Q: What does r²SCAN give for trigonal Rb3PuV2O8 in No. 164?
A: The energy above hull is 7 meV/atom, the cohesive energy is 5.39 eV/atom, the density is 4.82 g/cm³ and the formation energy with spin-orbit coupling is -2.703 eV/atom.

Task: estimate the HSE result for tetragonal ordered BeTe0.75Se0.25 in No. 121.
Answer: calculated band gap 2.7 eV

Task: estimate the r²SCAN result for monoclinic Ti(SeO3)2 in No. 14.
Answer: formation energy -1.6 eV/atom

Task: estimate the HSE03 result for Ag2CdSnTe4 in I-42m.
Answer: calculated smallest direct gap 0.403 eV

Q: What does r2SCAN+U give for monoclinic Fr2Ti2O5 in No. 12?
A: The vibrational free energy (50 K) is 57 meV/atom, the vibrational free energy (100 K) is 53 meV/atom, the vibrational free energy (200 K) is 37 meV/atom, the vibrational free energy (298 K) is 13 meV/atom, the vibrational free energy (600 K) is -99 meV/atom and the vibrational free energy (1000 K) is -304 meV/atom.

Task: estimate the r²SCAN result for orthorhombic Ba2Ag3Ga in No. 44.
Answer: mean Bader charge (Ba) 1.26 e, mean Bader charge (Ag) -0.67 e and mean Bader charge (Ga) -0.51 e

Task: estimate the r²SCAN result for orthorhombic Zr3GaP in No. 63.
Answer: electrons per atom (filled shells, P 3p) 3.6 and band centre from the Fermi level (filled shells, P 3p) -3.96 eV

Task: estimate the HSE06+D3 result for triclinic C13H6S12 in No. 2 (pressure: 0.5 GPa).
Answer: longest distance from S to its first shell of neighbours 1.823 Å and change in volume -5.145 %